{"compound": "(131) C54 TiGe2 surface", "space_group": "Fddd", "method": "r²SCAN", "ΔE_ads of undissociated N2 at the r²SCAN level [eV]": -0.73}